Simulation summary

[GGA-PBEsol] Au2GaSb (R-3m): conventional cell volume (hexagonal axes) = 243.9 Å³, number of atoms in the cell = 12, volume per atom = 20.33 Å³
[r²SCAN] Cs2P4O11 (C2): conventional cell volume (34 atoms) = 614.0 Å³
[r²SCAN+rVV10] KVCl3 (potassium vanadium chloride) (P6_3/mmc): conventional cell volume = 239.5 Å³, number of formula units Z = 2
[r²SCAN] Mg-Ga compound MgGa2 (P6/mmm): conventional cell volume (Z = 1) = 54.15 Å³, volume per atom = 18.05 Å³
[PET-MAD-S 1.6 (machine-learned potential)] LaYPt4Si4 (lanthanum yttrium platinum silicide) (P4mm): conventional cell volume = 177.0 Å³, number of atoms in the cell = 10, volume per atom = 17.70 Å³
[rVV10] La-Ni compound La3Ni (Pnma): conventional cell volume (Z = 4) = 494.4 Å³, volume per atom = 30.90 Å³
[PBEsol+D3(BJ)] Rb2O6IBr (R3m): conventional cell volume (hexagonal axes, 30 atoms) = 505.3 Å³
[r²SCAN] Sc-Ti-Al compound ScTi4Al15 (I4/m): conventional cell volume (Z = 2) = 640.4 Å³
[HSE] low cristobalite (silica): conventional cell volume = 182.1 Å³, number of formula units Z = 4
[PET-OMAD-S (machine-learned potential)] AlGa2SbAs2 (Cm): conventional cell volume (24 atoms) = 591.1 Å³
[HSE] orthorhombic gallium ferrite: conventional cell volume (40 atoms) = 416.4 Å³
[SevenNet-l3i5 (machine-learned potential)] iron arsenic sulfide (P2_1/c): conventional cell volume = 173.7 Å³, number of atoms in the cell = 12, volume per atom = 14.48 Å³
[r²SCAN] BeCdZnSe3 (beryllium cadmium zinc selenide) (Imm2): conventional cell volume = 271.5 Å³, number of formula units Z = 2, volume per atom = 22.62 Å³
[MACE-MPA-0 (machine-learned potential)] Fe-Pt-Zn compound FePt2Zn (P4/mmm): conventional cell volume (4 atoms) = 57.39 Å³
[PET-OMat-S (machine-learned potential)] Y-Ru-Ga compound Y3Ru2Ga (P4/mmm): conventional cell volume = 125.6 Å³, number of atoms in the cell = 6
[HSEsol] Nb3Se5Cl7 (P2_1/m): conventional cell volume = 792.6 Å³, number of formula units Z = 2
[r²SCAN+U] NiOsO4H (Pm): conventional cell volume = 65.10 Å³, number of atoms in the cell = 7
[CHGNet 0.3.0 (machine-learned potential)] Al-V-Re compound AlVRe2 (F-43m): conventional cell volume (16 atoms) = 228.9 Å³
[MACE-MPA-0+D3(BJ) (machine-learned potential)] AlSbSiS (P3m1): conventional cell volume (4 atoms) = 99.48 Å³
[r²SCAN] 5H-barium iridate (C2/m): conventional cell volume = 691.0 Å³, number of formula units Z = 10, volume per atom = 13.82 Å³
[LAK] spinel mercury chromium sulfide: conventional cell volume (Z = 8) = 1140 Å³
[LDA] KScTe2 (potassium scandium telluride) (R-3m): conventional cell volume (hexagonal axes, 12 atoms) = 362.4 Å³
[r²SCAN] Mg-Ir-In compound MgIrIn4 (Pmma): conventional cell volume = 267.4 Å³, number of atoms in the cell = 12
[BLYP] RbCsZnO2 (rubidium cesium zinc oxide) (I4mm): conventional cell volume (Z = 2) = 279.3 Å³, volume per atom = 27.93 Å³
[r²SCAN] Sm-Mg-Sn compound SmMgSn (I4/mmm): conventional cell volume = 318.7 Å³, number of formula units Z = 4, volume per atom = 26.56 Å³
[r²SCAN] Sr2Pd3InAs4 (P-4m2): conventional cell volume = 211.8 Å³, number of atoms in the cell = 10, volume per atom = 21.18 Å³
[MACE-MPA-0+D3(BJ) (machine-learned potential)] gadolinium aluminate (R-3c): conventional cell volume (hexagonal axes, 30 atoms) = 308.9 Å³, volume per atom = 10.30 Å³
[r²SCAN] Pd-Be-Zn-Bi compound Pd15BeZnBi7 (P1): conventional cell volume (Z = 1) = 433.9 Å³, volume per atom = 18.08 Å³
[r²SCAN] BaMg6Si2 (barium magnesium silicide) (P4/mmm): conventional cell volume = 210.8 Å³, number of atoms in the cell = 9
[MACE-MPA-0 (machine-learned potential)] Y3Sc2AlN6 (P3m1): conventional cell volume = 151.7 Å³, number of formula units Z = 1
[GGA-PBEsol] TaNiB4 (tantalum nickel boride) (Cmmm): conventional cell volume (24 atoms) = 199.1 Å³, volume per atom = 8.294 Å³
[GFN1-xTB (tight binding)] Co-Nb compound CoNb6 (I4/mmm): conventional cell volume (Z = 2) = 241.3 Å³